Simulation summary

Q: What does DFT (PBEsol) give for Pd3Co2In2 (space group C2/m)?
A: The shortest bond length from Pd to its first coordination sphere is 2.646 Å and the largest Pd–ligand distance in the first coordination shell is 2.911 Å.